Calculated properties

* RbNaZnS$_2$ in #15: BLYP+D3(BJ) electron band mass 0.27 mₑ